Computed values

Ca$_{3}$TeO$_{6}$ [R$\bar{3}$, #148] / r2SCAN / average phonon frequency of the Ca atoms: 220 cm^-1 / average phonon frequency of the Te atoms: 263 cm^-1 / average phonon frequency of the O atoms: 424 cm^-1
ordered AgSe$_{0.5}$S$_{1.5}$ [Cc, #9] / r2SCAN / average phonon frequency of the Ag atoms: 64 cm^-1 / average phonon frequency of the Se atoms: 169 cm^-1 / average phonon frequency of the S atoms: 222 cm^-1
CaAl$_{12}$Si$_{4}$O$_{27}$ [P$\bar{3}$, #147] / r2SCAN / average phonon frequency of the Ca atoms: 151 cm^-1 / average phonon frequency of the Al atoms: 434 cm^-1 / average phonon frequency of the Si atoms: 561 cm^-1 / average phonon frequency of the O atoms: 550 cm^-1
La7Pd3 [P63mc] / r2SCAN / average phonon frequency of the La atoms: 74 cm^-1 / average phonon frequency of the Pd atoms: 79 cm^-1
MgNi$_{2}$O$_{4}$ [I4$_{1}$/amd, #141] / r2SCAN+U / average phonon frequency of the Mg atoms: 346 cm^-1 / average phonon frequency of the Ni atoms: 307 cm^-1 / average phonon frequency of the O atoms: 463 cm^-1
InGaSiF$_{6}$ [P3m1, #156] / r2SCAN / average phonon frequency of the In atoms: 47 cm^-1 / average phonon frequency of the Ga atoms: 72 cm^-1 / average phonon frequency of the Si atoms: 542 cm^-1 / average phonon frequency of the F atoms: 318 cm^-1
Ca$_{3}$BiAs [Pmmn, #59] / r2SCAN+rVV10 / average phonon frequency of the Ca atoms: 158 cm^-1 / average phonon frequency of the Bi atoms: 68 cm^-1 / average phonon frequency of the As atoms: 137 cm^-1
CuCrHfS$_{4}$ [Imma, #74] / r2SCAN / average phonon frequency of the Cu atoms: 129 cm^-1 / average phonon frequency of the Cr atoms: 217 cm^-1 / average phonon frequency of the Hf atoms: 105 cm^-1 / average phonon frequency of the S atoms: 273 cm^-1
YMnTeO$_{6}$ [C2/c, #15] / r2SCAN+U / average phonon frequency of the Y atoms: 167 cm^-1 / average phonon frequency of the Mn atoms: 289 cm^-1 / average phonon frequency of the Te atoms: 257 cm^-1 / average phonon frequency of the O atoms: 453 cm^-1
Ba$_{3}$Al$_{2}$Sn$_{2}$ [Immm, #71] / r2SCAN / average phonon frequency of the Ba atoms: 74 cm^-1 / average phonon frequency of the Al atoms: 214 cm^-1 / average phonon frequency of the Sn atoms: 93 cm^-1
Sr6NiRu2O12 [C2/m] / r2SCAN+U / average phonon frequency of the Sr atoms: 136 cm^-1 / average phonon frequency of the Ni atoms: 238 cm^-1 / average phonon frequency of the Ru atoms: 275 cm^-1 / average phonon frequency of the O atoms: 385 cm^-1
VMoO$_{2}$ [Pc, #7] / r2SCAN+U / mean phonon frequency: 333 cm^-1 / T$_{D}$ derived from the average phonon frequency: 639 K / largest frequency gap in the phonon band structure: 0 cm^-1 / zero-point energy correction: 62.0 meV per atom / c$_{V}$(298 K): 0.440 J/(g K)
brannerite-type MgV$_{2}$O$_{6}$ / r2SCAN+rVV10 / average phonon frequency of the Mg atoms: 305 cm^-1 / average phonon frequency of the V atoms: 402 cm^-1 / average phonon frequency of the O atoms: 452 cm^-1
HfSb [P2$_{1}$3, #198] / r2SCAN / average phonon frequency of the Hf atoms: 115 cm^-1 / average phonon frequency of the Sb atoms: 138 cm^-1
BiGaCrO$_{6}$ [P4$_{2}$nm, #102] / r2SCAN / average phonon frequency of the Bi atoms: 150 cm^-1 / average phonon frequency of the Ga atoms: 215 cm^-1 / average phonon frequency of the Cr atoms: 317 cm^-1 / average phonon frequency of the O atoms: 438 cm^-1
Sr$_{2}$Ca$_{2}$SbAsO [I4mm, #107] / r2SCAN+rVV10 / average phonon frequency of the Sr atoms: 107 cm^-1 / average phonon frequency of the Ca atoms: 199 cm^-1 / average phonon frequency of the Sb atoms: 108 cm^-1 / average phonon frequency of the As atoms: 124 cm^-1 / average phonon frequency of the O atoms: 323 cm^-1
SrAl$_{2}$Se$_{4}$ [Cccm, #66] / r2SCAN+rVV10 / average phonon frequency of the Sr atoms: 97 cm^-1 / average phonon frequency of the Al atoms: 316 cm^-1 / average phonon frequency of the Se atoms: 143 cm^-1
Sc$_{2}$Zr$_{3}$Fe$_{2}$ [C2/m, #12] / r2SCAN / average phonon frequency of the Sc atoms: 171 cm^-1 / average phonon frequency of the Zr atoms: 140 cm^-1 / average phonon frequency of the Fe atoms: 163 cm^-1
K3Ta(O2)4 [I-42m] / r2SCAN / average phonon frequency of the K atoms: 124 cm^-1 / average phonon frequency of the Ta atoms: 189 cm^-1 / average phonon frequency of the O atoms: 410 cm^-1
NpOCl4 [I4/m] / r2SCAN+rVV10 / average phonon frequency of the Np atoms: 144 cm^-1 / average phonon frequency of the O atoms: 322 cm^-1 / average phonon frequency of the Cl atoms: 163 cm^-1
β-ZrNBr / r2SCAN+rVV10 / average phonon frequency of the Zr atoms: 217 cm^-1 / average phonon frequency of the N atoms: 539 cm^-1 / average phonon frequency of the Br atoms: 128 cm^-1
Zr3Ge [P42/n] / r2SCAN / average phonon frequency of the Zr atoms: 145 cm^-1 / average phonon frequency of the Ge atoms: 181 cm^-1
CaC$_{2}$O$_{2}$N$_{2}$ [R3c, #161] / r2SCAN / average phonon frequency of the Ca atoms: 189 cm^-1 / average phonon frequency of the C atoms: 992 cm^-1 / average phonon frequency of the O atoms: 502 cm^-1 / average phonon frequency of the N atoms: 728 cm^-1
ordered Mg$_{0.25}$Cd$_{0.75}$O [Cmmm, #65] / r2SCAN / average phonon frequency of the Mg atoms: 257 cm^-1 / average phonon frequency of the Cd atoms: 137 cm^-1 / average phonon frequency of the O atoms: 344 cm^-1
Ta$_{4}$BTe$_{8}$ [Pbam, #55] / r2SCAN+rVV10 / average phonon frequency of the Ta atoms: 138 cm^-1 / average phonon frequency of the B atoms: 618 cm^-1 / average phonon frequency of the Te atoms: 120 cm^-1
Sr$_{2}$TeI$_{2}$ [P$\bar{3}$m1, #164] / r2SCAN+rVV10 / average phonon frequency of the Sr atoms: 106 cm^-1 / average phonon frequency of the Te atoms: 89 cm^-1 / average phonon frequency of the I atoms: 69 cm^-1
Ag2CdGeTe2Se2 [C2] / r2SCAN+rVV10 / average phonon frequency of the Ag atoms: 78 cm^-1 / average phonon frequency of the Cd atoms: 90 cm^-1 / average phonon frequency of the Ge atoms: 184 cm^-1 / average phonon frequency of the Te atoms: 108 cm^-1 / average phonon frequency of the Se atoms: 146 cm^-1
ErCu₂Ge₂ [I4/mmm] / r2SCAN / average phonon frequency of the Er atoms: 92 cm^-1 / average phonon frequency of the Cu atoms: 148 cm^-1 / average phonon frequency of the Ge atoms: 184 cm^-1
ZnAlCrS4 [Imma] / r2SCAN / average phonon frequency of the Zn atoms: 151 cm^-1 / average phonon frequency of the Al atoms: 285 cm^-1 / average phonon frequency of the Cr atoms: 242 cm^-1 / average phonon frequency of the S atoms: 279 cm^-1
ZrRhSn [P-62c] / r2SCAN / average phonon frequency of the Zr atoms: 144 cm^-1 / average phonon frequency of the Rh atoms: 144 cm^-1 / average phonon frequency of the Sn atoms: 145 cm^-1
C$_{8}$H$_{9}$F$_{8}$N$_{4}$NiSb [P4/nmm, #129] / r2SCAN+rVV10 / average phonon frequency of the Ni atoms: 220 cm^-1 / average phonon frequency of the Sb atoms: 240 cm^-1 / average phonon frequency of the C atoms: 865 cm^-1 / average phonon frequency of the N atoms: 746 cm^-1 / average phonon frequency of the H atoms: 1643 cm^-1 / average phonon frequency of the F atoms: 295 cm^-1
orthorhombic perovskite CaVO$_{3}$ / r2SCAN+U / average phonon frequency of the Ca atoms: 200 cm^-1 / average phonon frequency of the V atoms: 305 cm^-1 / average phonon frequency of the O atoms: 412 cm^-1